First-principles data

According to r²SCAN+U, RbCrP2O7 in P21/c has a ΘCW of -5.1 K.

According to r²SCAN+U, NaNiGaF6 in P42nm has a ΘCW of -2.5 K.